Calculated properties

| formula | space group | method | result |
|---|---|---|---|
| Cu2HgGeTe2Se2 | C2 | r²SCAN+rVV10 | elongation of the equilibrium shape 1.01; flatness of the equilibrium shape 1.076; share of the equilibrium shape on its main form of face 17 %; mean surface energy of the equilibrium shape 0.49 J/m²; formation energy of a 5 nm particle -0.097 eV per atom; sphericity of the equilibrium shape 0.95 |
| Sr7Sn10As12 (strontium tin arsenide) | P-1 | r²SCAN+rVV10 | elongation of the equilibrium shape 1.1; flatness of the equilibrium shape 1.52; share of the equilibrium shape on its main form of face 36 %; mean surface energy of the equilibrium shape 0.51 J/m²; formation energy of a 5 nm particle -0.613 eV per atom; sphericity of the equilibrium shape 0.85 |
| GaTaW8Se3S15 | P3m1 | r²SCAN+rVV10 | elongation of the equilibrium shape 1; share of the equilibrium shape on its main form of face 80 % |
| La2RuIn8 intermetallic | P4/mmm | r²SCAN+rVV10 | elongation of the equilibrium shape 1; flatness of the equilibrium shape 1.04; share of the equilibrium shape on its main form of face 30 %; mean surface energy of the equilibrium shape 1.11 J/m²; formation energy of a 5 nm particle -0.284 eV per atom; sphericity of the equilibrium shape 0.97 |